| crystal | symmetry | theory | remark | volumetric elastic modulus [GPa] |
|---|---|---|---|---|
| orthorhombic SrV6O11 | Cmcm, No. 63 | r2SCAN+U | In frozen waves, with the same functional and other k-points, the mode nearest to the one at 644i cm⁻¹ lies at 509i, so that frequency is doubtful; In frozen waves, with the same functional and other k-points, the mode nearest to the one at 613i cm⁻¹ lies at 509i, so that frequency is doubtful; In frozen waves, with the same functional and other k-points, the mode nearest to the one at 311i cm⁻¹ lies at 245i, so that frequency is doubtful; In frozen waves, with the same functional and other k-points, the mode nearest to the one at 309i cm⁻¹ lies at 245i, so that frequency is doubtful | 197 |